Calculated properties

r2SCAN run on tetragonal Ag5(PO4)Se (#129) finished: unit-cell volume (Z = 2) = 344.3 Å³
r2SCAN run on monoclinic AgScMoO5 (#12) finished: unit cell volume (Z = 4) = 523.5 Å³, volume per atom = 16.36 Å³
PET-OMat-S (machine-learned potential) run on cubic TaRu3 (#221) finished: cell volume V (Z = 1) = 59.16 Å³
PET-OMat-S (machine-learned potential) run on orthorhombic InGa3P2Sb2 (#35) finished: volume of the conventional unit cell = 427.2 Å³, number of atoms in the cell = 16
SCAN run on cubic Ag (#225) finished: cell volume V (4 atoms) = 67.75 Å³
PBEsol run on CsCl-type VRu finished: unit-cell volume = 26.22 Å³, number of atoms in the cell = 2
PBE+D3(BJ) run on ZnSnO2 (P4mm) finished: unit cell volume (4 atoms) = 67.09 Å³
HSEsol run on tetragonal ZrRu4Zn2Ge (#123) finished: unit cell volume (Z = 1) = 111.3 Å³